Simulation summary

Q: What does r²SCAN+rVV10 give for the 151Eu Mössbauer spectrum of FrEuSb (space group P4/nmm, No. 129)?
A: The Eu isomer shift relative to EuF3 is -9.6 mm/s, the eQV_zz(Eu) is 8.58 mm/s, the EFG Vzz (Eu) is 6.83 ×10²¹ V/m² and the EFG asymmetry parameter η at the Eu site is 0.00.

Q: What does r²SCAN give for the 151Eu Mössbauer spectrum of Eu (space group Cmme, No. 67)?
A: The Eu isomer shift relative to EuF3 is -6.2 mm/s, the eQV_zz(Eu) is 1.60 mm/s, the EFG Vzz (Eu) is 1.28 ×10²¹ V/m² and the EFG asymmetry parameter η at the Eu site is 0.16.

Task: estimate the r²SCAN result for the 151Eu Mössbauer spectrum of EuMgH4 (space group Cmc21, No. 36).
Answer: Eu isomer shift relative to EuF3 -11.8 mm/s, eQV_zz(Eu) 15.77 mm/s, EFG Vzz (Eu) 12.5 ×10²¹ V/m² and EFG asymmetry parameter η at the Eu site 0.32